Computed values

Task: estimate the BLYP result for K3P (space group P63/mmc).
Answer: computed band gap 0.23 eV

Q: What does DFT-r2SCAN give for LaScGa2Al2 (space group P-3m1)?
A: The volume is 20.6 Å³/atom.

Q: What does r2SCAN+rVV10 give for SrN2 (space group I4/mmm)?
A: The computed band gap is 0.00 eV.

Q: What does r2SCAN+rVV10 give for Cs3Li2Br3Cl2 (space group I4/mmm)?
A: The volume is 33.4 Å³/atom.